crystal  space group  method  result
NiFe3V12  No. 47  DFT-r2SCAN  Ni magnetic moment -0.04 Bohr magnetons
GaMn6YGe5  No. 187  DFT-r2SCAN  largest sphere-integrated spin magnetic moment 3.26 Bohr magnetons; altermagnetic stabilisation energy, min E_other − min EAM -48 meV per magnetic atom